With DFT-HSE06, we obtain for In$_{2}$Al$_{3}$P$_{4}$Sb (space group Cm) a unit-cell volume (20 atoms) of 479.0 Å³ and a volume per atom of 23.95 Å³.

With DFT-PBEsol, we obtain for WMoB$_{4}$ (space group P-6m2) a unit-cell volume of 108.5 Å³, a number of atoms in the cell of 12 and a volume per atom of 9.041 Å³.